Task: estimate the r²SCAN+rVV10 result for BiMnCs in P4/nmm, #129 (remark: without LO-TO splitting).
Answer: highest-frequency Γ mode without LO–TO splitting 173 cm⁻¹

Q: What does DFT-r2SCAN give for Cr4SnSe8 in R-3m?
A: The DOS within ~0.4 eV of EF is 0.391 states/eV per atom, the spin polarization near EF is 58.70 % and the max. atomic spin moment ms is 3.044 μ_B.

Task: estimate the TASK result for Hg2Cd2MgS5 in R3m, #160 (at 2 GPa).
Answer: theoretical E_gap 1.6 eV

Q: What does r²SCAN+rVV10 with HSE06 band edges give for a substitutional La impurity at the Hg site in HgTe in P3221, #154 (remark: further charges may be stable)?
A: The E(-/+) - E_VBM is 0.90 eV and the E_CBM - E(-/+) is 0.05 eV.